DFT results

Formula & Symmetry & Case & Method & Result \\
\hline
TaNbAs$_2$ & Imm2 & -2.4% biaxial strain in the (001) plane & PBEsol+DMFT & electronic heat capacity coefficient 1.044 mJ/(mol K²) \\
Pt$_5$Al$_3$ & Cmmm & - & PET-OMAD-S (machine-learned potential) & lowest optical-branch frequency at the BZ center (negative for an imaginary mode) 44.72 1/cm; α$_V$/3 (300 K) 11.22 ppm/°C; macroscopic Grüneisen parameter at 300 K 2.618; C$_P$(T = 300 K) 191.28 J/(mol K); S_298.15 279.60 J/(mol K) \\
CaLaPtAu & F$\bar{4}$3m & - & r²SCAN & convex hull distance ΔE$_{hull}$ 91 meV/atom; atomization energy per atom 4.75 eV per atom; density of states at the Fermi level 0.58 per eV per atom; γ$_{bare}$ 5.48 mJ/(mol K²); mass density 9.92 g/cm^3; formation enthalpy with spin-orbit coupling -0.948 eV per atom \\
Hf$_4$CoNi & I422 & - & r²SCAN & convex hull distance ΔE$_{hull}$ 47 meV/atom; atomization energy per atom 6.06 eV per atom; density of states at the Fermi level 0.64 per eV per atom; γ$_{bare}$ 9.00 mJ/(mol K²); mass density 12.87 g/cm^3; formation enthalpy with spin-orbit coupling -0.265 eV per atom \\